{"formula": "kermesite (Sb2OS2)", "sg": "P-1", "xc": "r²SCAN+rVV10", "shear modulus μ [GPa]": 20, "elastic modulus (E) [GPa]": 47}
{"formula": "CN₂O₂Sm₂", "sg": "#164", "case": "Zr-for-Sm substitution (Zr_Sm)", "xc": "r²SCAN with HSE06 band edges", "zero-phonon line (ZPL) for hole capture at q = 0 [eV]": 4.16, "Franck–Condon relaxation energy on hole trapping by the 0 charge state [eV]": 0.95, "average phonon energy for hole capture in charge state 0 [meV]": 68, "HR factor S, lower limit (h⁺ capture, charge state 0)": 13.9, "classical hole capture barrier from the configuration coordinate diagram (initial charge 0) [eV]": 2.72, "vertical emission energy for radiative hole capture by the 0 state [eV]": 3.21}
{"formula": "GeSeS", "sg": "#43", "case": "random substitutional alloy", "xc": "r²SCAN+rVV10", "mixing energy [meV/atom]": 3.4, "regular-solution interaction parameter [eV per shared site]": 0.020, "density ρ [g/cm³]": 3.73, "volume expansion relative to Vegard's rule [%]": 0.2}
{"formula": "double perovskite Ba₂InO₆Ta", "xc": "DFT-r2SCAN", "conduction-band density-of-states effective mass [m_e]": 8.7, "N_c at 300 K [cm^-3]": 6.4e+20, "energy difference between the first and second conduction bands [eV]": 0.00, "effective mass (holes) [m_e]": 2.1, "valence-band density-of-states effective mass [m_e]": 7.1, "N_v at 300 K [cm^-3]": 4.7e+20}